r2SCAN gives Sr2CaIrO6 (space group P21/c) a unit cell volume (Z = 2) of 275.4 Å³. LAK predicts that ScNbAl4 (space group F-43m) has a unit cell volume of 408.1 Å³, a number of atoms in the cell of 24 and a volume per atom of 17.00 Å³. HSE06 predicts that tetragonal Ir2CuZn5 (space group I4/mmm, No. 139) has a unit cell volume (Z = 2) of 216.8 Å³. r2SCAN gives Mn2VS4 (space group Imma) a unit cell volume (Z = 4) of 525.6 Å³. PBEsol gives triclinic BeZn2Hg2Te5 (space group P1, No. 1) a unit cell volume (Z = 1) of 289.3 Å³. r2SCAN+D4 predicts that trigonal GeSe (space group P3m1, No. 156) has a unit cell volume (Z = 1) of 53.34 Å³ and a volume per atom of 26.67 Å³. r2SCAN predicts that MgMn3Ni4 (space group Im-3m) has a unit cell volume (16 atoms) of 201.4 Å³. rigid-ion Morse (force field) predicts that hexagonal Mg3ZnO4 (space group P-6m2, No. 187) has a unit cell volume of 89.25 Å³ and a number of formula units Z of 1. PET-OMAD-S (machine-learned potential) predicts that GeSiN2O (space group Cc) has a unit cell volume (Z = 4) of 257.7 Å³. r2SCAN predicts that monoclinic NaCuMnS2 (space group P2/m, No. 10) has a unit cell volume (10 atoms) of 188.7 Å³. PBEsol gives triclinic Ni8PdAuSn2 (space group P-1, No. 2) a unit cell volume of 152.4 Å³ and a number of formula units Z of 1. HSE06 predicts that La2CoGa (space group R3m) has a unit cell volume (hexagonal axes) of 310.2 Å³, a number of formula units Z of 3 and a volume per atom of 25.85 Å³. MACE-MPA-0 (machine-learned potential) predicts that orthorhombic Ba2SrHfTi2O9 (space group Cmmm, No. 65) has a unit cell volume (Z = 2) of 403.1 Å³. r2SCAN+D4 predicts that trigonal Li3Ag15SbBr17 (space group P31m, No. 157) has a unit cell volume (36 atoms) of 1010 Å³. PET-MAD-S 1.6+D3(BJ) (machine-learned potential) gives monoclinic SnPtS2Se2 (space group C2/m, No. 12) a unit cell volume (Z = 2) of 275.0 Å³. r2SCAN predicts that tetragonal BaMg2Ge2 (space group P4/nmm, No. 129) has a unit cell volume (10 atoms) of 247.7 Å³. GAM gives cubic Au6BSn2 (space group Fm-3m, No. 225) a unit cell volume (36 atoms) of 693.0 Å³. PBEsol predicts that orthorhombic HfTaRe (space group Imma, No. 74) has a unit cell volume of 216.9 Å³ and a number of atoms in the cell of 12. r2SCAN gives trigonal PdAlPaO6 (space group P312, No. 149) a unit cell volume of 103.3 Å³ and a number of formula units Z of 1. r2SCAN+rVV10 gives orthorhombic AgI (space group Cmcm, No. 63) a unit cell volume (8 atoms) of 219.7 Å³. r2SCAN+D3(BJ) gives trigonal TiWSSe3 (space group P3m1, No. 156) a unit cell volume of 123.1 Å³, a number of atoms in the cell of 6 and a volume per atom of 20.51 Å³. r2SCANh predicts that orthorhombic perovskite SrHfO3 (space group Pnma, No. 62) has a unit cell volume (Z = 4) of 271.8 Å³ and a volume per atom of 13.59 Å³. PET-OMATPES (a learned potential that was trained on r2SCAN), at its own relaxed structure and not DFT's predicts that cotunnite-type PbBr2 (space group Pnma, No. 62) has a unit cell volume (Z = 4) of 378.6 Å³ and a volume per atom of 31.55 Å³. PBEsol predicts that tetragonal Mo2CrRhN (space group P4/mmm, No. 123) has a unit cell volume of 62.13 Å³, a number of atoms in the cell of 5 and a volume per atom of 12.43 Å³.